KAu₂PSe₄ (I222) / BEEF-vdW / unit-cell volume 485.2 Å³ / number of atoms in the cell 16
zinc oxide (I4/mcm) / r2SCAN meta-GGA / unit cell volume 202.9 Å³ / number of atoms in the cell 16 / volume per atom 12.68 Å³
Cd₆HgSe₃Te₄ (R3m) / MACE-MPA-0 (machine-learned potential) / unit cell volume (hexagonal axes) 1428 Å³ / number of formula units Z 3
NbPt₂Cu (Pmmm) / r2SCAN meta-GGA / volume of the conventional unit cell 59.60 Å³ / number of atoms in the cell 4
In₄SnGeS₂ (I4̄) / DFT-LDA / volume of the conventional unit cell (16 atoms) 449.3 Å³
antifluorite sodium selenide / revPBE / unit cell volume 334.6 Å³ / number of atoms in the cell 12
Cu₂AlSe₂ (I4/mmm) / PW91 / cell volume 184.6 Å³ / number of formula units Z 2
2H-silver / PET-MAD-S 1.6 (machine-learned potential) / volume of the unit cell (2 atoms) 34.94 Å³
W₃TaSe₆Te₂ (P6̄m2) / optB88-vdW / unit cell volume (12 atoms) 277.2 Å³
zinc-blende HgSe (F-43m) / r²SCAN+D3 / volume of the conventional unit cell (8 atoms) 232.5 Å³ / volume per atom 29.06 Å³
C₁₇H₁₃ClN₄O (P1̄) / r²SCAN+rVV10 / unit cell volume 717.1 Å³ / number of atoms in the cell 72
Ca₂Pt₄Ga₃Bi (P4̄m2) / r2SCAN meta-GGA / cell volume V 199.3 Å³ / number of formula units Z 1
Sc₂RuCo₃ (R3̄m) / HISS (remark: doubtful) / unit cell volume (hexagonal axes) 280.7 Å³ / number of formula units Z 3
Ag₃GaSiO₅ (P1̄) / r2SCAN meta-GGA / volume of the conventional unit cell (Z = 6) 820.2 Å³ / volume per atom 13.67 Å³
B3 aluminum phosphide / r2SCAN meta-GGA / unit cell volume 164.5 Å³ / number of formula units Z 4 / volume per atom 20.56 Å³
SnTa₂Se₄ (R3̄m) / r²SCAN+rVV10 / cell volume (hexagonal axes, 21 atoms) 475.4 Å³